First-principles data

Compound & Space group & Case & Functional & Mean IS (vs. SmPd$_3$ source) [mm/s] \\
\hline
orthorhombic Gd$_2$Te$_3$ & Pnma, #62 & 155Gd Mössbauer resonance & r2SCAN+rVV10 & 0.60 \\